crystal  symmetry  theory  result
Mg2Ga4SnGeN8  Amm2  PET-OMat-S (machine-learned potential)  cell volume 401.3 Å³; number of formula units Z 2
K3ZnPH2  Imm2  r2SCANh  conventional cell volume 366.2 Å³; number of atoms in the cell 14
Cs2LaInBr6  P21/c  r2SCAN+rVV10  unit-cell volume (20 atoms) 811.6 Å³
LaNiAs  I41md  HSE06 hybrid DFT  conventional cell volume 244.7 Å³; number of atoms in the cell 12
Ti4MoWNi2  P4/mmm  r2SCAN+rVV10  unit cell volume 116.1 Å³; number of formula units Z 1; volume per atom 14.51 Å³
KClF  I4/mmm  PBEsol+D3(BJ)  volume of the conventional unit cell 246.2 Å³; number of formula units Z 4
Mg2ScAsSe2  P3m1  r2SCAN+rVV10  unit cell volume 123.3 Å³; number of atoms in the cell 6
Cu2CdWO4  I4mm  PET-MAD-S 1.6 (machine-learned potential)  volume of the unit cell 270.2 Å³; number of formula units Z 2
AgAsF4  Pmn21  DFT-LDA  unit cell volume 143.4 Å³; number of formula units Z 2
Ca3NiMnO6  R-3c  r2SCAN meta-GGA  unit cell volume (hexagonal axes, Z = 6) 752.4 Å³
Co3Cu  P-3m1  PET-OMat-S (machine-learned potential)  unit cell volume (Z = 2) 88.44 Å³; volume per atom 11.05 Å³
Zr2CN  R-3m  PET-MAD-S 1.6 (machine-learned potential)  cell volume (hexagonal axes, Z = 3) 151.1 Å³
ordered Ta0.5Nb0.5Cr2  P63mc  r2SCAN meta-GGA  cell volume (12 atoms) 164.8 Å³; volume per atom 13.73 Å³
K2ThO3  P63/mcm  r2SCAN meta-GGA  cell volume (12 atoms) 230.4 Å³
InSO3H  P-1  SevenNet-0 (machine-learned potential)  unit cell volume (12 atoms) 160.8 Å³; volume per atom 13.40 Å³
In3Al2As5  R3m  SCAN+rVV10  volume of the unit cell (hexagonal axes) 774.5 Å³; number of formula units Z 3; volume per atom 25.82 Å³